DFT results

1. K3NpSb2Te6 in C2/m: r²SCAN+rVV10 EFG Vzz (Sb) -2.18 ×10²¹ V/m², EFG asymmetry (Sb) 0.04, absolute value of the nuclear quadrupole coupling constant of antimony 28.6 MHz, highest-frequency Sb NQR line 8.57 MHz
2. Na4Al4As3P in P1: PET-OMAD-S (machine-learned potential) (remark: without LO-TO splitting) maximum zone-center phonon frequency (no LO-TO splitting) 386 cm-1
3. Mg2Ge3O8 in P4_332: r²SCAN with the gap of HSE06, with independent particles largest principal refractive index in the long-wavelength limit 1.76, effective single-oscillator energy 11.9 eV
4. SrSnO3 in Imma, -1% biaxial strain in the (100) plane: GGA-PBEsol strong-absorption edge at α = 10 × 10⁴ cm⁻¹ 3.325 eV, reflectance R at λ = 589 nm 14.53 %, n at 589 nm 2.232, imaginary part of the refractive index at 589 nm 0.000, n at 193 nm 2.536, imaginary part of the refractive index at 193 nm 0.711
5. Pd5Al3 in Pbam, at 600 K: r²SCAN (remark: metallic, and in good metals electrons carry most of the heat; by r2SCAN, their part is 33 W/(m K) at 300 K; the lattice part leaves out scattering by electrons, so may be too high) lattice thermal conductivity (κl) along [100] 1.6 W/m-K, lattice thermal conductivity along the b axis 1.4 W/m-K, phonon thermal conductivity parallel to c 1.6 W/m-K
6. Gd4Ga2O9 in P21/c: r²SCAN bulk/shear modulus ratio 1.93, speed of longitudinal sound waves 5.33 km/s, shear wave velocity 2.95 km/s, Debye-averaged speed of sound 3.29 km/s, Debye temperature 401 K, theoretical minimum κL 1.1 W/m-K
7. Zr20Sn13 in P2/m: r²SCAN average volume per atom 22.8 Å^3/atom
8. CeB2O4Br in P-1: r²SCAN+U E_hull 0.0 meV atom⁻¹, density ρ 4.55 g/cm^3
9. Ca3Al4Si6 in P-3m1: r²SCAN mean net atomic charge of Ca from Bader analysis 1.39 e, mean net atomic charge of Al from Bader analysis 1.88 e, mean net atomic charge of Si from Bader analysis -1.95 e
10. TiMnFe2Ir2Al2 in C2: r²SCAN average volume per atom 13.4 Å^3/atom
11. Ca3Pt7Al2 in R-3m: r²SCAN mean ε2 over 800–2500 nm (interband only, no Drude term) 51
12. PbSb2O6 in P-31m: r²SCAN with spin–orbit coupling valence-band spin splitting 0.00 meV, valence-band spin-splitting coefficient α 0.00 eV Å, conduction band spin-splitting energy 0.00 meV, k-linear conduction-band spin-splitting coefficient 0.00 eV Å
13. Zr5Au4Al in P4/mmm: r²SCAN density of electronic states at εF 0.91 per eV per atom
14. La2Ag4Ga3Sn in P-4m2: r²SCAN n(La 5d) per atom summed over filled states 2.1, mean energy of the filled lanthanum 5d states measured from the Fermi level -2.04 eV, n(La 4f) per atom summed over filled states 0.1, mean energy of the filled lanthanum 4f states measured from the Fermi level -1.56 eV, n(Ag 4d) per atom summed over filled states 9.7, mean energy of the filled silver 4d states measured from the Fermi level -5.26 eV
15. C10H10Br4N2Pt in C2/m, +4.5% shear strain between [001] and [010]: HSE06+D3 ⟨dNN⟩ 1.346 Å, minimum distance from H to its nearest neighbors 1.030 Å, first-shell H bond distance (max.) 1.082 Å
16. cubic TiRu(110)/NaCl-type TbAs(100) interface, lattice match 2: r²SCAN+rVV10 work of separation 2.56 J/m2, shortest nearest-neighbor distance across the interface 2.52 Å, contact potential difference (CPD) 0.740 eV